{"compound": "tin selenide (SnSe)", "space_group": "P21/m", "method": "rVV10", "conventional cell volume (Z = 2) [Å³]": 113.9, "volume per atom [Å³]": 28.47}